Computed values

CsRb3KNaAs2 in #156 by PET-OMat-S (machine-learned potential) → unit-cell volume 329.2 Å³, number of formula units Z 1
Pb4CdS5 in #71 by HSE06 → cell volume (Z = 2) 506.2 Å³
trinickel boride in #167 by SevenNet-l3i5 (machine-learned potential) → cell volume V (hexagonal axes, Z = 6) 235.8 Å³
IrRh2Pt in #166 by PET-OMat-S (machine-learned potential) → cell volume V (hexagonal axes, Z = 3) 174.6 Å³
BaNbF7 in #205 by r2SCAN → unit cell volume (Z = 8) 970.6 Å³
CeRu4Sn6 in #121 by SevenNet-l3i5 (machine-learned potential) → cell volume 475.4 Å³, number of atoms in the cell 22, volume per atom 21.61 Å³
Li3AlN2 in I41/amd by PET-OMat-S+D3(BJ) (machine-learned potential) → unit cell volume 452.9 Å³, number of atoms in the cell 48, volume per atom 9.435 Å³
Rb2Se3 in #36 by PET-OMat-S (machine-learned potential) → conventional cell volume 718.1 Å³, number of formula units Z 4